{"formula": "Mo3Se4", "sg": "R-3", "xc": "r2SCAN", "E_f [eV/atom]": -0.60}
{"formula": "VCr3Ni3", "sg": "Pm", "case": "non-spin-polarized", "xc": "r2SCAN", "E_f [eV/atom]": 0.07}
{"formula": "W3MoN4", "sg": "P3m1", "xc": "PET-OMat-S (machine-learned potential)", "E_f [eV/atom]": -0.19}
{"formula": "ordered AlP0.75As0.25", "sg": "R3m", "xc": "LDA", "E_f [eV/atom]": -0.57}
{"formula": "Ba2La7As3Se6", "sg": "I4/mmm", "xc": "r2SCAN", "E_f [eV/atom]": -2.15}
{"formula": "NbMn4Mg", "sg": "F-43m", "xc": "MACE-MPA-0 (machine-learned potential)", "E_f [eV/atom]": -0.04}
{"formula": "Ba4RhO6", "sg": "I4/mmm", "xc": "r2SCAN", "E_f [eV/atom]": -2.37}
{"formula": "C6H10Cl6O2", "sg": "P2_1/c", "xc": "r²SCAN+rVV10", "E_f [eV/atom]": -0.34}